| Formula | Symmetry | Case | Method | Remark | Result |
|---|---|---|---|---|---|
| 10^18.2 cm⁻³ Be-doped GaP from growth at 750 °C and anion share 0.4 | - | - | HSE (33% exact exchange) defect energies in mass action | - | log10 hole carrier concentration (cm-3) 18.10; solute supersaturation Δμ -0.231 eV |
| PtP2H2 | Pbca | - | r2SCAN | - | ε∞ 9.56 |
| BN | F-43m | +2.4% uniaxial strain along [110] | TPSS | - | me* 0.38 m₀ |
| Mg2MnH6 | I4/mmm | - | r2SCAN | - | site magnetic moment (max.) 0.78 μ_B; net magnetization 0.17 T; magnitude of the spin polarisation of the Fermi-level density of states 100 % |
| RbPbSnTe2Cl | Pmn21 | - | derived from a search for surface states (r²SCAN) | - | semilocal Eg(surface)/Eg(bulk) 100 % |
| RuVSi | F-43m | - | LDA | without LO-TO splitting | ω_max(Γ) 298 cm⁻¹ |
| Fe3Cr2Ge2 | R3m | - | PBE | - | enthalpy of formation -0.03 eV/atom |
| LuBi2O4Cl | P4/mmm | - | r2SCAN | - | calculated Eg 1.80 eV |
| ZrH2Si2O5 | C2 | - | r²SCAN+rVV10 | - | area-normalized exfoliation energy 12.2 meV Å⁻² |
| TaHg2Br6 | P-1 | - | HSE06 | - | calculated direct band gap 1.91 eV |
| AuScS2 | P63/mmc | - | r²SCAN+rVV10 | - | mass per unit volume 5.68 g/cc; energy above the convex hull of competing phases 36 meV per atom; crystal binding energy relative to isolated atoms 4.91 eV/atom |
| InScN2 | P3m1 | - | PET-OMat-S (machine-learned potential) | - | enthalpy of formation -0.83 eV/atom |